AuK2Sb(1 0 0) surface (space group #63), K termination above AuSb, from the bulk band edges; DFT-HSE06; surface electron affinity: 0.7 eV
PbC2O4·2H2O (space group Pnma), (100) surface, ending in 2 O over PbH2, from the bulk band edges; r2SCAN+rVV10; surface electron affinity: 3.0 eV